V4GaC3 [P6_3/mmc]
functional: DFT (LDA)
volume of the conventional unit cell (16 atoms): 158.4 Å³

YInGa2S6 [C2/c]
functional: DFT-r2SCAN
volume of the conventional unit cell: 912.0 Å³
number of atoms in the cell: 40

Mo3Cr5 [P4/mmm]
functional: DFT-PBEsol
volume of the conventional unit cell: 102.1 Å³
number of formula units Z: 1

Nb3Ta3PtAl [R3]
functional: PET-OMAD-S (machine-learned potential)
volume of the conventional unit cell (hexagonal axes, 24 atoms): 406.6 Å³
volume per atom: 16.94 Å³

HfMoO4 [P21/c]
functional: r2SCAN+U
volume of the conventional unit cell: 145.2 Å³
number of atoms in the cell: 12

As3PSe6 [Pm]
functional: BEEF-vdW
volume of the conventional unit cell: 266.0 Å³
number of atoms in the cell: 10

Ba8Sn2P [C2/m]
functional: DFT-r2SCAN
volume of the conventional unit cell (22 atoms): 976.1 Å³

LiH2OBr [Cmcm]
functional: PBE+D3
volume of the conventional unit cell (Z = 8): 496.9 Å³

Ca3Zn2Ga [P4/mmm]
functional: DFT-PBEsol
volume of the conventional unit cell (Z = 1): 141.7 Å³

Y2ScN3 [Immm]
functional: DFT-HSE06
volume of the conventional unit cell (12 atoms): 161.9 Å³

luberoite (Pt5Se4)
functional: r2SCAN+rVV10
volume of the conventional unit cell (Z = 2): 333.7 Å³

Ti3NbMn4 [Pmmm]
functional: DFT-r2SCAN
volume of the conventional unit cell: 106.5 Å³
number of formula units Z: 1

CaBe2O3 [Cmc2_1]
functional: DFT-HSE06
volume of the conventional unit cell: 217.2 Å³
number of atoms in the cell: 24
volume per atom: 9.050 Å³

HfV4 [C2/m]
functional: DFT-PBEsol
volume of the conventional unit cell: 146.2 Å³
number of atoms in the cell: 10
volume per atom: 14.62 Å³

CsRbGeCl4 [I4mm]
functional: DFT-PBEsol
volume of the conventional unit cell: 445.4 Å³
number of formula units Z: 2
volume per atom: 31.81 Å³

Ti6FeTe2 [P-62m]
functional: DFT-r2SCAN
volume of the conventional unit cell (9 atoms): 156.5 Å³